- Ba1 Hg1 in R-3m, No. 166: PET-OMAD-S (machine-learned potential) volume 34.3 Å³/atom
- F11 Zr3 in C2, No. 5: r2SCAN meta-GGA largest atomic moment 0.29 μB, magnetisation 0.06 T
- Ba2InBr5 in I4/mcm: r2SCAN+rVV10 volume 33.9 Å³/atom
- Sc2CS in R-3m: r2SCAN meta-GGA density 3.65 g/cm³, energy above competing phases -62 meV/atom, cohesive energy 6.21 eV/atom
- As2 S1 Te2 in C2, No. 5: rev-vdW-DF2 energy of formation 0.01 eV/atom
- Ag3 Ca2 Ga3 in Pm, No. 6: DFT (PBE) density of states within about 0.2 eV of the Fermi level 0.471 states/eV per atom
- Ga1 In1 Mn1 O4 in R3m, No. 160: r2SCAN meta-GGA calculated least direct gap 0.29 eV
- Ti2MnCu in P4/nmm: PBEsol+DMFT at 600 K with a fixed double counting, paramagnetic paramagnet's gap by DMFT 0.0 eV, mass enhancement by DMFT 1.2, electronic heat capacity coefficient γ by DMFT, per formula unit 10.8 mJ/(mol K²), largest instantaneous local moment along one axis by DMFT 1.82 μB, paramagnet's largest lasting local moment along one axis by DMFT 0.2 μB